Simulation summary

1. PtAu2MoO6 (Cmc21): DFT (r2SCAN) conventional cell volume (80 atoms) 1041 Å³, volume per atom 13.01 Å³
2. Ag2Al3PdY3 (P-62m, No. 189): DFT (r2SCAN) volume of the unit cell (9 atoms) 187.8 Å³, volume per atom 20.87 Å³
3. Ag3Pd4 (I4/mmm, No. 139): DFT (PBEsol) unit cell volume 215.1 Å³, number of formula units Z 2, volume per atom 15.36 Å³
4. SrLaFe (Cmcm): DFT (PBEsol) volume of the conventional unit cell 377.4 Å³, number of formula units Z 4, volume per atom 31.45 Å³
5. Ba3Ca2F6Sr (C2/m, No. 12): DFT (PBEsol) volume of the conventional unit cell 627.8 Å³, number of formula units Z 2, volume per atom 26.16 Å³
6. OsPd2Zr6 (P-62m, No. 189): DFT (PBEsol) cell volume 176.6 Å³, number of atoms in the cell 9, volume per atom 19.62 Å³
7. β-cristobalite silica (I-42d, No. 122): DFT (LDA) volume of the unit cell (12 atoms) 156.4 Å³, volume per atom 13.04 Å³
8. ordered HfS1.5Se0.5 (Pm, No. 6): HSE06+D3 conventional cell volume 140.7 Å³, number of atoms in the cell 6, volume per atom 23.46 Å³
9. YPt3B2 (P6/mmm): r²SCAN+SOC cell volume (Z = 1) 84.24 Å³
10. GeSSeSn (Pm, No. 6): rev-vdW-DF2 conventional cell volume (8 atoms) 192.8 Å³, volume per atom 24.10 Å³
11. CsIK2O (P4/mmm, No. 123): r²SCAN+rVV10 cell volume V 164.2 Å³, number of atoms in the cell 5
12. Cu3Pt (Pm-3m): DFT (PBE) unit cell volume (Z = 1) 51.82 Å³